Simulation summary

PtCo5 (space group Cmmm)
functional: PBEsol+DMFT
Sommerfeld coefficient: 85.26 mJ/(mol K²)

NiN2Se2 (space group C2/m)
functional: r2SCAN+rVV10
vib. entropy (50 K): 26.5 J/(mol K)
vib. entropy (100 K): 69.5 J/(mol K)
vib. entropy (200 K): 134.0 J/(mol K)
vib. entropy (298 K): 177.0 J/(mol K)
vib. entropy (600 K): 256.0 J/(mol K)
vib. entropy (1000 K): 316.0 J/(mol K)